{"formula": "TiS", "sg": "#194", "case": "at 3 gigapascals", "xc": "PBEsol+DMFT", "electronic heat capacity coefficient [mJ/(mol K²)]": 4.472}
{"formula": "Y3Co2Ga", "sg": "#123", "xc": "PBEsol+DMFT", "electronic heat capacity coefficient [mJ/(mol K²)]": 21.912}
{"formula": "Ni5Ge", "case": "(100) film, about 11 Å thick, with Pt for the outermost Ni", "xc": "PBEsol+DMFT", "electronic heat capacity coefficient [mJ/(mol K²)]": 28.518}
{"formula": "Ru5Ni2Sn4", "sg": "#156", "xc": "PBEsol+DMFT", "electronic heat capacity coefficient [mJ/(mol K²)]": 49.83}